Within hybrid DFT (HSE06), Sr on the Bi site in strontium bismuth niobate [Cmc2_1, #36] is found to have a transition level (+1/−1) below Ec of 2.76 eV.

Within r²SCAN with HSE06 band edges, Mn substituting for Pb in sodium orthoplumbate [P-1, #2] (remark: further charges may be stable) is found to have a double donor level (+2/+1) below Ec of 2.51 eV.

Within r²SCAN with HSE06 band edges, Si substituting for N in Ba4TiN4 [P-1, #2] (crystallographic site 2i, (x, y, z) = (0.08, 0.64, 0.14)) is found to have a triple donor level (+3/+2) below Ec of 1.65 eV, a double donor level (+2/+1) above Ev of 0.71 eV and a double donor level (+2/+1) below Ec of 0.96 eV.

Within r²SCAN with HSE06 band edges, N on O's site in LuYO2(O2) [Cm] (site 2a at 0.59 0 0.78) (remark: further charges may be stable) is found to have a transition level (+3/+1) below Ec of 5.30 eV, a donor level (+1/0) above Ev of 2.13 eV, a donor level (+1/0) below Ec of 3.73 eV, an acceptor level (0/−1) above Ev of 2.65 eV and an acceptor level (0/−1) below Ec of 3.20 eV.